Calculated properties

We ran DFT-PBE on Co4Ir (space group C2/m, monoclinic) and found that its shortest distance between two atoms is 2.469 Å.